According to MACE-MPA-0+D3(BJ) (machine-learned potential), C₂H₂N₂S (space group Pnma) has a unit cell volume of 365.0 Å³ and a number of formula units Z of 4.